DFT results

crystal & symmetry & method & result \\
\hline
scandium(III) selenide & No. 71 & PET-OMat-S (machine-learned potential) & volume of the unit cell 247.6 Å³; number of atoms in the cell 10 \\
In$_4$GaSb$_5$ & No. 82 & SevenNet-l3i5+D3(BJ) (machine-learned potential) & volume of the unit cell 673.0 Å³; number of formula units Z 2 \\
K$_2$PtC$_2$ & No. 164 & PET-OMat-S+D3(BJ) (machine-learned potential) & unit-cell volume 117.4 Å³; number of atoms in the cell 5 \\
HfZr3O8 & Pm-3m & MACE-MPA-0 (machine-learned potential) & volume of the conventional unit cell 135.6 Å³; number of atoms in the cell 12 \\